Computed values

Crystal, Space group, Functional, Elastic constant (C11) [GPa], Elastic constant (C12) [GPa], Elastic constant (C13) [GPa], Elastic constant (C33) [GPa], Elastic constant (C44) [GPa]
Ba2LaAu6, "P6/mmm, hexagonal", r2SCAN meta-GGA, 106, 83.1, 38.6, 60.3, 18.3